Computed values

Calculations on orthorhombic SrHo₂CuO₅ (Pnma, No. 62) with r²SCAN+U yield a net moment without 4f moments of 0.00 μB per formula unit.
With r2SCAN meta-GGA, we obtain for orthorhombic ErFeB₄ (Pbam, No. 55) a net moment without 4f moments of 0.00 μB per formula unit.
Calculations on cubic Ho₆Mn₂₃ (Fm3̄m, No. 225) with r2SCAN meta-GGA yield a net moment without 4f moments of 34.86 μB per formula unit, a magnetisation without 4f moments of 0.80 T and a spin polarisation at Fermi level percent without 4f moments of 80.
With r2SCAN meta-GGA, we obtain for tetragonal Sm₂Fe₃Si₅ (P4/mnc, No. 128) a net moment without 4f moments of 0.00 μB per formula unit.